When KCuAsO4 [I-4] is calculated with DFT-r2SCAN, the V/N is 16 Å3/atom.
We ran DFT-r2SCAN on Cr2MnRu [No. 99] and found that its 400–700 nm absorption cross section per volume of a sphere in water in the small-particle limit is 7.8 μm²/μm³ and its 700–1350 nm absorption cross section per volume of a sphere in water in the small-particle limit is 3.5 μm²/μm³.
We ran DFT-r2SCAN on ScMg7 [I4/mmm] and found that its V/N is 23 Å3/atom.
We ran DFT-r2SCAN on a (11-20)-oriented PtCu2 surface [No. 164] (8.0-Å-thick slab) and found that its DOS within ~0.2 eV of E_F is 0.561 states/eV per atom.
When IrPt [No. 129] is calculated with DFT-r2SCAN, the V/N is 15 Å3/atom.
We ran MACE-MPA-0 (machine-learned potential) on Mg4Sn2S3Se3 [Cm] and found that its bulk modulus B is 50 GPa.
We ran r2SCAN+rVV10 on AuIrBr4 [No. 15] and found that its closest Au–Br contact distance is 2.40 Å and its closest Ir–Br contact distance is 2.49 Å.
When gallium arsenate [No. 82] is calculated with DFT-PBEsol, the C33 is 39.20 GPa, the C44 is 15.52 GPa, the Voigt-Reuss-Hill Poisson ratio ν_VRH is 0.260, the longitudinal sound speed in the polycrystalline material is 3.464 km s⁻¹, the polycrystalline transverse sound velocity is 1.973 km s⁻¹ and the Debye characteristic temperature from elastic data is 258.1 K.
We ran r2SCAN with HSE06 band edges on interstitial N in Ca6GaN5 [P63/mcm] (remark: further charges may be stable) and found that its ZPL position for electron capture by a center of charge +2 is 1.25 eV, its Franck–Condon shift for electron capture at charge +2 is 0.48 eV, its average phonon energy for electron capture in charge state +2 is 122 meV, its classical barrier for nonradiative electron capture in the +2 charge state is 0.30 eV, its emission maximum assuming radiative electron capture by a center of charge +2 is 0.77 eV and its emission FWHM at 300 K for electron capture in charge state +2 is 0.58 eV.
We ran DFT-r2SCAN on zinc-blende ZnSe [F-43m] (remark: signs depend on the cell's orientation) and found that its piezoelectric constant e14 is 0.00 C m⁻². When it is measured, the piezoelectric coefficient e14 is 0.049 C/m² (298 K).
We ran r2SCAN+rVV10 on Ag2Bi2O3 [No. 6] and found that its net spin moment is 0.0 μB per atom.
We ran DFT-r2SCAN on LiSiON [Pca21] and found that its principal component of the electric field gradient at the oxygen site is 4.31 ×10²¹ V/m², its η_Q(O) is 0.18, its absolute value of the nuclear quadrupole coupling constant of oxygen is 2.67 MHz, its highest nuclear quadrupole resonance frequency of oxygen is 0.795 MHz, its principal component of the electric field gradient at the nitrogen site is -3.60 ×10²¹ V/m² and its η_Q(N) is 0.01.
We ran DFT-r2SCAN on V3Cr2Ga [No. 123] and found that its 11 component of the elastic stiffness tensor in Voigt notation is 217 GPa, its 12 component of the elastic stiffness tensor in Voigt notation is 54.7 GPa, its 13 component of the elastic stiffness tensor in Voigt notation is 81.7 GPa, its 33 component of the elastic stiffness tensor in Voigt notation is 243 GPa, its 44 component of the elastic stiffness tensor in Voigt notation is 64.7 GPa and its 66 component of the elastic stiffness tensor in Voigt notation is 87.2 GPa.
We ran DFT-r2SCAN on InSn2 [No. 139] and found that its E_form is 0.2 eV per atom.
We ran r2SCAN+rVV10 on sodium tricyanomelaminate trihydrate [No. 190] and found that its first-order pressure coefficient of the electronic gap is -23.7 meV/GPa, its calculated ∂E_g/∂(ln V) is 0.69 eV, its calculated a_V (lowest direct gap) is 0.63 eV and its hydrostatic bulk modulus is 29.0 GPa.
When Cu2WTe4 [No. 111] is calculated with r2SCAN+rVV10 shifted to the HSE06 gap, the long-wavelength refractive index is 3.23, the ion-clamped dielectric constant is 10.4, the 589 nm refractive index is 4.56, the long-wavelength refractive-index anisotropy is 0.141, the birefringence Δn at 589 nm is 0.446 and the photon energy at which the direct absorption coefficient reaches 1 μm⁻¹ is 1.56 eV.
When the complex formed by hydrogen at an interstitial site and a vacancy on the zirconium sublattice in monoclinic zirconia [No. 14] is calculated with DFT-r2SCAN (remark: the host may rearrange around v_Zr–H_i(0)), the transition level (0/3−) above E_v is 1.00 eV.
We ran r2SCAN+U+rVV10 on CsMnICl6 [No. 5] and found that its net spin moment is 0.3 μB per atom.
We ran DFT-r2SCAN on Sb-121 Mossbauer data on CaSbO2At [No. 63] and found that its Sb isomer shift relative to InSb is -4.79 mm/s, its quadrupole coupling eQV_zz at the Sb site is 10.10 mm/s, its principal component of the electric field gradient at the antimony site is -23.0 ×10²¹ V/m² and its η_Q(Sb) is 0.16.
When Ba13Sr3 [Amm2] is calculated with DFT-r2SCAN, the magnetization is 0.005 T.
We ran r2SCAN+rVV10 on Hf2OS3 [No. 62] and found that its E_form is -2.3 eV per atom.
We ran PBEsol + spin-orbit coupling on HfTi2N [Cmmm] and found that its plasma frequency ω_p is 3.5 eV, its Fermi-surface rms of the electron group velocity is 0.43 ×10⁶ m/s, its total DOS at the Fermi level (both spins) is 0.37 per eV per atom, its electron-phonon coupling parameter λ_ep is 0.20, its λ_tr is 0.24 and its energy below which phonons contribute 50% of the transport coupling constant λ_tr is 26 meV.
When K2N2Cl [C2/m] is calculated with DFT-HSE06, the calculated band gap E_g is 0.0 eV.
We ran DFT-r2SCAN on tau-Co23B6 and found that its bare intraband plasma frequency ħω_p is 2.90 eV, its plasmonic quality factor −ε_1/ε_2 at 633 nm is 0.23, its α_s (opaque sample) is 34 %, its luminous transmittance of a 10 nm thick film is 20 % and its mean imaginary part of the interband dielectric function from 800 to 2500 nm is 59.